Calculated properties

HSE06 run on monoclinic Y2C3N6 (No. 12), ε_biax = -4.5% in the (001) plane finished: min. optical phonon freq. at Γ (imag. as negative) = 120.2 cm⁻¹
PBEsol run on rhombohedral CuBiS2 (copper bismuth sulfide) (No. 166) finished: min. optical phonon freq. at Γ (imag. as negative) = 51.44 cm⁻¹, average electronic part of the relative permittivity = 9.647, long-wavelength refractive index n_∞ averaged over polarisation directions = 3.106
PBEsol run on Ta2CSi (Pmc21) finished: min. optical phonon freq. at Γ (imag. as negative) = 49.76 cm⁻¹, e-ph coupling constant = 0.646, electronic mean free path at T = 300 K = 3.542 nm
PET-OMat-S (machine-learned potential) run on trigonal Ga3Al2BAs6 (No. 156) finished: min. optical phonon freq. at Γ (imag. as negative) = 39.89 cm⁻¹
PBEsol run on rhombohedral KCu4P3 (potassium copper phosphide) (No. 166) finished: min. optical phonon freq. at Γ (imag. as negative) = 68.25 cm⁻¹
r2SCAN run on rhombohedral silver gallium telluride (No. 160), fixed AgInTe2 cell finished: min. optical phonon freq. at Γ (imag. as negative) = 36.38 cm⁻¹
PET-OMat-S (machine-learned potential) run on tetragonal Hf-In-Ga compound HfIn2Ga (No. 119) finished: min. optical phonon freq. at Γ (imag. as negative) = 62.60 cm⁻¹
SevenNet-l3i5 (machine-learned potential) run on monoclinic K2HgPbO4 (potassium mercury lead oxide) (No. 10) finished: min. optical phonon freq. at Γ (imag. as negative) = 52.74 cm⁻¹
r2SCAN run on rhombohedral Al6Ge5 (aluminum germanide) (No. 167) finished: min. optical phonon freq. at Γ (imag. as negative) = 56.39 cm⁻¹
HSE06 run on tetragonal W-Mo-Sn compound WMoSn (No. 139), at 3 gigapascals finished: min. optical phonon freq. at Γ (imag. as negative) = 66.68 cm⁻¹
LDA run on rhombohedral MgHg3SeTe3 (No. 160) finished: min. optical phonon freq. at Γ (imag. as negative) = 16.36 cm⁻¹
rVV10 run on monoclinic MgO4 (magnesium oxide) (No. 10) finished: min. optical phonon freq. at Γ (imag. as negative) = 22.80 cm⁻¹
r2SCAN run on 2H-YCuO2 (P63/mmc), +1% biaxial strain in the (0001) plane finished: min. optical phonon freq. at Γ (imag. as negative) = 38.42 cm⁻¹, average electronic part of the relative permittivity = 4.621, long-wavelength refractive index n_∞ averaged over polarisation directions = 2.150, extraordinary minus ordinary refractive index = -0.159
MACE-MPA-0 (machine-learned potential) run on tetragonal titanium dioxide (No. 139) finished: min. optical phonon freq. at Γ (imag. as negative) = -43.51 cm⁻¹
PET-OMAD-S (machine-learned potential) run on monoclinic AgAlSiS4 (No. 5) finished: min. optical phonon freq. at Γ (imag. as negative) = 40.36 cm⁻¹
PBEsol run on tetragonal Ca-Pd compound Ca2Pd (No. 140) finished: min. optical phonon freq. at Γ (imag. as negative) = 42.04 cm⁻¹, phonon resistivity ρ_ph perpendicular to c at T = 300 K = 16.41 micro-ohm cm, phonon-limited electrical resistivity ρ_c at 300 K = 10.04 micro-ohm cm, e-ph coupling constant = 0.178, electronic mean free path at T = 300 K = 17.86 nm
AM05 run on tetragonal La2AsS (No. 123) finished: min. optical phonon freq. at Γ (imag. as negative) = 86.33 cm⁻¹
PBEsol run on rhombohedral InGa3Al3As7 (indium gallium aluminum arsenide) (No. 160) finished: min. optical phonon freq. at Γ (imag. as negative) = 32.02 cm⁻¹, isotropic average of the lattice thermal conductivity tensor at 300 K = 16.99 W/(m K), lattice thermal conductivity perpendicular to the c axis at 300 K = 20.18 W/(m K), lattice thermal conductivity in the c direction at 300 K = 10.62 W/(m K), average κ_L at 300 K (isotopically pure) = 17.13 W/(m K)
HSE06 run on hexagonal Nb4GePN2 (No. 187) finished: min. optical phonon freq. at Γ (imag. as negative) = 108.5 cm⁻¹
r2SCAN run on tetragonal Cs2RbTlCl4 (cesium rubidium thallium chloride) (No. 139), +2% axial strain along [001] at fixed cross-section finished: min. optical phonon freq. at Γ (imag. as negative) = -49.68 cm⁻¹
MACE-MPA-0 (machine-learned potential) run on tetragonal Cu2GaAlTe4 (copper gallium aluminum telluride) (No. 82) finished: min. optical phonon freq. at Γ (imag. as negative) = 59.58 cm⁻¹
PET-OMat-S+D3(BJ) (machine-learned potential) run on rhombohedral zinc silicon nitride (No. 160) finished: min. optical phonon freq. at Γ (imag. as negative) = 173.6 cm⁻¹
r²SCAN+D3(BJ) run on SnCl3 (C2/m) finished: min. optical phonon freq. at Γ (imag. as negative) = 29.72 cm⁻¹
MACE-MPA-0 (machine-learned potential) run on rhombohedral Gd6TaO12 (gadolinium tantalum oxide) (No. 148) finished: min. optical phonon freq. at Γ (imag. as negative) = 83.12 cm⁻¹
rVV10 run on cubic germanium tetrafluoride (No. 217), at 4 gigapascals (remark: doubtful: two programs disagree under rVV10) finished: min. optical phonon freq. at Γ (imag. as negative) = 150.8 cm⁻¹
r2SCAN run on orthorhombic CdPb2Sn2Te5 (cadmium lead tin telluride) (No. 44) finished: min. optical phonon freq. at Γ (imag. as negative) = -42.52 cm⁻¹
HSE12s run on trigonal Pd-Au-In compound Pd2AuIn3 (No. 164) finished: min. optical phonon freq. at Γ (imag. as negative) = 49.48 cm⁻¹
PBEsol run on tetragonal Sr-Pt-Ga compound SrPtGa3 (No. 107), at 5 gigapascals finished: min. optical phonon freq. at Γ (imag. as negative) = 76.99 cm⁻¹
rVV10 run on monoclinic selenium (No. 12), at 3 gigapascals finished: min. optical phonon freq. at Γ (imag. as negative) = 76.31 cm⁻¹
PET-OMAD-S (machine-learned potential) run on rhombohedral Zr2PdN (zirconium palladium nitride) (No. 160) finished: min. optical phonon freq. at Γ (imag. as negative) = 92.38 cm⁻¹
PBEsol run on YSc2AlN4 (R-3m) finished: min. optical phonon freq. at Γ (imag. as negative) = 138.5 cm⁻¹
SevenNet-l3i5 (machine-learned potential) run on cubic Ni-Zn-Ga-Al compound NiZnGaAl (No. 216) finished: min. optical phonon freq. at Γ (imag. as negative) = 105.0 cm⁻¹